DFT results

stannite Cu2HgSiTe4, temperature: 300 by DFT (r2SCAN) → lattice thermal conductivity in its best direction at 300 K by the Boltzmann equation in r2SCAN 2.69 W/(m K), mean lattice thermal conductivity with one isotope of each element at 300 K by the Boltzmann equation in r2SCAN 2.51 W/(m K), share of the heat-carrying phonons' scattering that is by four-phonon collisions at 300 K by the Boltzmann equation in r2SCAN 20.9 %, free path beyond which half of the heat is carried at 300 K by the Boltzmann equation in r2SCAN 92.1 nm, lattice thermal conductivity along a at 300 K by the Boltzmann equation in r2SCAN 2.69 W/(m K), lattice thermal conductivity along b at 300 K by the Boltzmann equation in r2SCAN 2.69 W/(m K)
CuGa2AsTe2 in I-4m2 by DFT (r2SCAN) → lattice thermal conductivity in its best direction at 300 K by the Boltzmann equation in r2SCAN 15.28 W/(m K), rise in the lattice thermal conductivity in r2SCAN at 300 K with one isotope of each element 2.9 %
Al4Rh2O9 in C2/m by DFT (r2SCAN) → lattice thermal conductivity in its best direction at 300 K by the Boltzmann equation in r2SCAN 43.47 W/(m K)
BiTeBr (bismuth telluride bromide) in P3m1 by r2SCAN+rVV10 → lattice thermal conductivity in its best direction at 300 K by the Boltzmann equation in r2SCAN 3.02 W/(m K)